Simulation summary

Crystal  Space group  Case  Functional  Result
wurtzite GaN  P63mc  F on N's site next to F on N's site  hybrid DFT (HSE06)  Eb (F_N•• + F_N•• → (F_N-F_N)••••, positive means attraction) -1.74 eV; Eb (F_N× + F_N•• → (F_N-F_N)••, positive means attraction) 1.01 eV; Eb (F_N× + F_N× → (F_N-F_N)×, positive means attraction) 1.22 eV
beta-Si3N4  -  O_N-B_Si  PBE0  Eb (B_Si′ + O_N• → (B_Si-O_N)×, positive means attraction) 1.92 eV
m-HfO2  -  Ti_Hf-In_Hf  DFT (r2SCAN)  Eb (In_Hf′ + Ti_Hf× → (In_Hf-Ti_Hf)′, positive means attraction) 0.15 eV; Eb (In_Hf′ + Ti_Hf′ → (In_Hf-Ti_Hf)′′, positive means attraction) -0.14 eV; Eb (In_Hf′ + Ti_Hf′′ → (In_Hf-Ti_Hf)′′′, positive means attraction) -0.32 eV
wurtzite AlN  P63mc  H_i-Ga_Al  hybrid DFT (HSE06)  Eb (p-type limit, EF = Ev, positive means attraction) 0.00 eV; Eb (EF = Ev + Eg/2, positive means attraction) 0.00 eV; Eb (n-type limit, EF = Ec, positive means attraction) 0.04 eV; Eb (neutral pair from neutral constituents, positive means attraction) 0.01 eV